Simulation summary

r²SCAN+rVV10 run on As2 Ca3 Hg1 Se2 Sn2 (P-3m1) finished: enthalpy of formation = -1.21 eV atom⁻¹
r2SCAN run on Al2 B28 Mg1 (P1) finished: enthalpy of formation = -0.11 eV atom⁻¹
r2SCAN run on CuSeO3 (Pbca) finished: enthalpy of formation = -0.79 eV atom⁻¹; vs experiment: formation enthalpy -431.5 kJ/mol (orthorhombic, 298 K)
r2SCAN run on Zr6AuSb2 (P-62m) finished: enthalpy of formation = -0.67 eV atom⁻¹